Simulation summary

Calculations on ZrPd2Zn2 in C2/m with r2SCAN yield a formation energy relative to the convex hull of 55 meV/atom, a cohesive energy Ec of 3.92 eV per atom, an electronic density of states at the Fermi level N(EF) of 0.42 per eV per atom, a Sommerfeld constant without mass enhancement of 5.00 mJ/(mol K²) and a density of 9.21 g cm⁻³. Calculations on orthorhombic Ga2CoHf in Cmcm (-1% biaxial strain parallel to (100)) with PBEsol+DMFT yield a linear specific heat coefficient γ of 4.628 mJ/(mol K²). Calculations on tetragonal La2SeSF2 in P4mm with r2SCAN yield a phonon entropy at 50 K of 16.8 J/(mol K), a phonon entropy at 100 K of 60.0 J/(mol K), a phonon entropy at 200 K of 137.4 J/(mol K), a phonon entropy at 298 K of 190.8 J/(mol K), a phonon entropy at 600 K of 291.6 J/(mol K) and a phonon entropy at 1000 K of 367.2 J/(mol K). With r2SCAN, we obtain for amorphous Mo56Fe27Zr11W6 (remark: a learned potential made the glass; some cells are partly ordered) a vibrational contribution to the entropy at room temperature of 4.10 k_B per atom and a phonon zero-point energy of 30.2 meV/atom.